Task: estimate the r2SCAN result for La2RhPd3As4 (P-4m2).
Answer: plasma frequency 3.50 eV, rms Fermi velocity 4.74 ×10⁵ m/s, resistivity times mean free path 20.8 ×10⁻¹⁶ Ω m², lowest plasma frequency 2.59 eV, highest plasma frequency 3.87 eV and resistivity times mean free path along best axis 16.2 ×10⁻¹⁶ Ω m²

Task: estimate the r2SCAN+rVV10 result for La8GeSe7 (Fm-3m).
Answer: plasma frequency 4.04 eV, rms Fermi velocity 6.04 ×10⁵ m/s and resistivity times mean free path 19.1 ×10⁻¹⁶ Ω m²